First-principles data

When Tc2SeS3 (P-1) is calculated with r2SCAN+rVV10 shifted to the HSE06 gap, the n(589 nm) nearly ⊥ ab is 3.34, the refractive index n at 54° from [100] (λ = 589 nm) is 5.03 and the refractive index at 589 nm for light polarized at 25° to b is 5.45.